Calculated properties

Formula  Symmetry  System  experiment  Method  Remark  Result
MgNi4Ag intermetallic  F-43m, cubic  -  -  r2SCAN meta-GGA  -  magnetisation 0.26 T; spin polarisation at Fermi level -37 %
Ta2NbW3  Cmmm  -  -  r2SCAN meta-GGA  -  elastic constant (C11) 345 GPa; elastic constant (C12) 217 GPa; elastic constant (C13) 189 GPa; elastic constant (C22) 343 GPa; elastic constant (C23) 190 GPa; elastic constant (C33) 385 GPa
YPd4Al3 intermetallic  R-3m, rhombohedral  neutral vacancy on the Pd sublattice (14-fold site), supercell size: 32 atoms, reference: pure elements  -  SevenNet-0 (machine-learned potential)  -  formation energy 1.92 eV
MnSiO3 garnet  -  -  MnSiO3 (P-1): formation enthalpy -301.3 kcal/mol (298 K)  r2SCAN+U  -  formation energy -2.65 eV/atom
C18H18ClN3O4  P1, triclinic  -  -  r2SCAN+rVV10  -  nearest neighbours (C–Cl) 1.73 Å
AgNi(SO4)2  C2/m  -  -  r2SCAN+U  -  electron effective mass 1.70 m_e
film of Pt(110) [Fm-3m] on ZnCN2(110) [I-42d]  -  -  -  r2SCAN+rVV10 with HSE06 band edges  this method failed a lab check: a barrier's change between two metals on one substrate  electron barrier 2.80 eV; hole barrier 2.12 eV
iron gallium germanide (FeGaGe)  Fddd, orthorhombic  -  -  r2SCAN meta-GGA  -  magnetic moment 0.65 μB/atom
yttrium titanium nitride (YTiN2)  R-3m, rhombohedral  -  -  r2SCAN meta-GGA  -  mean Bader charge (Y) 1.81 e; mean Bader charge (Ti) 1.91 e; mean Bader charge (N) -1.86 e
Sr4Cu2WMoO12  P4/m  -  -  r2SCAN+U  -  formation energy -2.44 eV/atom
Pnma TiSi(001) on P-4m2 HgCdTe2(100) [zincblende (110)]  -  -  -  r2SCAN+rVV10  -  shortest distance across 2.66 Å; interface dipole -0.386 eV
Ti2AlN MAX phase  -  (10-11) face, top layer half a plane of N, then Al  -  r2SCAN meta-GGA  -  outer atoms move out from slab middle (N) -0.18 Å
rubidium magnesium neptunium selenide (Rb2MgNp2Se6)  C2/m, monoclinic  -  -  r2SCAN+rVV10  -  formation energy -1.58 eV/atom
yttrium aluminum carbide (YAlC)  Cmcm, orthorhombic  (010) face, top layer Al, then YC  -  r2SCAN+rVV10  -  outer atoms move out from slab middle (Al) -0.03 Å
CuC4N2H4Cl2  C2/m, monoclinic  -  -  r2SCAN+rVV10  -  mean spins with what they induce (Cu) 1 μB
zirconium titanium antimonide (ZrTi2Sb)  P42/mmc, tetragonal  -  -  r2SCAN meta-GGA  -  magnetic moment 0.00 μB/atom